Q: What does r2SCAN+rVV10 and r2SCAN give for AgInSe$_{4}$Sn (I$\bar{4}$, No. 82)?
A: The C11 is 43.8 GPa, the C12 is 24.6 GPa, the C13 is 28.4 GPa, the C33 is 46.8 GPa, the C44 is 22.1 GPa and the C66 is 22.0 GPa.